r²SCAN gives ScPt2Sn in Cmcm a N(E_F) with SOC of 0.31 per eV per atom.